Simulation summary

We ran r2SCAN on hexagonal HfZrAs₂ [P-6m2, hexagonal] and found that its unit cell volume is 161.0 Å³ and its number of atoms in the cell is 8.
We ran HSE06 on orthorhombic NbInGa [Cmcm, orthorhombic] and found that its volume of the unit cell (Z = 4) is 219.5 Å³.
We ran r2SCAN on tetragonal BaCaMg₂ [P4/mmm, tetragonal] and found that its unit-cell volume (4 atoms) is 145.1 Å³.
When orthorhombic Cu₄In₃Sb [Cmmm, orthorhombic] is calculated with PET-OMat-S (machine-learned potential), the cell volume V is 317.7 Å³ and the number of formula units Z is 2.